Calculated properties

Formula	Space group	Functional	Remark	Net moment [μB/formula unit]
BaHf2K3O12W2	P-4m2, #115	r²SCAN+rVV10	-	0.00
LiCr3O8	Pnnm	r²SCAN+U+rVV10	-	0.00
As6Ge6Mo3S14Se2Te6W8	P3, #143	r²SCAN+rVV10	-	0.00
MnCrB8	P2/m	HSEsol	-	0.84
CaLaN2Sr	P3m1, #156	r2SCAN	-	0.00
Cl6LiNiRh	R3, #146	r2SCAN	the magnetic order is undecided	2.00
As2Ni4Ti	P42/mnm, #136	r2SCAN	-	0.73
NbVS3Te	P3m1	PBE+D3(BJ)	another spin order may be lower	0.75
SmPtGe2	Immm	r2SCAN	4f moments left out	0.00
TiAl3-type Pt3V	-	PBEsol	-	0.48
CaTaSiO5	C2/c	r2SCAN	-	0.00
LuPt2Si2	I4/mmm, #139	r2SCAN	-	0.00
CoNbP	Pnma, #62	r2SCAN	-	0.76
As2Cr3O8	P21/c, #14	r2SCAN	another spin order may be lower	3.99
La3Co8	Im-3m	r2SCAN	-	11.37
F2NReSeY	P1, #1	r²SCAN+rVV10	-	0.00
CdCoGe2O6	C2/c	r²SCAN+U	-	0.00
FeCo5	P-62m	PBEsol	-	10.20
P2S6Zn2	R-3, #148	r²SCANh	-	0.00
Co6N	P-31m, #162	HSE06	another spin order may be lower	12.28
SrZr3CS5	Amm2	r2SCAN	-	0.00
C2Na2Pt	P-3m1, #164	r²SCAN+rVV10	-	0.00
α-Ga4GeO8	-	r²SCAN+rVV10	-	0.00
Ce2Cl2P	P-3m1, #164	r²SCAN+rVV10	-	2.22
B2LiTc2	P4/mbm, #127	r2SCAN	-	0.00
InZn	P63/mmc, #194	r²SCAN+rVV10	-	0.00
BiClO2Zn	P4mm, #99	r2SCAN	-	0.00
PbCoF4	C2/m	optPBE-vdW	another spin order may be lower	3.0
IrNi2S4	Imma, #74	r2SCAN	-	0.50
Cs2CuI6Mn	I4/mmm, #139	PBEsol	-	4.0
CaSrTl14	P4mm, #99	r2SCAN	-	0.00
Co9Ge4Sr	I4/mcm, #140	PBE	another spin order may be lower	7.24